Computed values

With r²SCAN, we obtain for M-Nb2O5 (I4/mmm, no. 139) (remark: without LO-TO splitting) a maximum zone-center phonon frequency (no LO-TO splitting) of 1017 cm⁻¹. Measurements on Nb2O5 (H, P2/m) find a highest zone-centre phonon of 995 cm⁻¹ (298 K).
Calculations on In4As3Sb (I-42m) with PBEsol (remark: without LO-TO splitting) yield a maximum zone-center phonon frequency (no LO-TO splitting) of 214 cm⁻¹.